Simulation summary

[r2SCAN+DMFT at 600 K with no U on the anions] Ti₂AlN (P6₃/mmc): ratio of DMFT to DFT optical spectral weight up to 0.5 eV = 97 %, light transmittance τ_v (10 nm film, DMFT) = 23.5 %, fraction of incident solar energy absorbed by the flat metal surface in DMFT = 47 %, DMFT-calculated linear absorption coefficient for 633 nm light = 50.8 per μm, reflectivity at 633 nm (DMFT) = 48 %, PM-phase bandgap E_g in the DMFT calculation of optical spectra = 0.0 eV; vs lab value: band gap = 0 eV (MAX phase, a metal, no gap)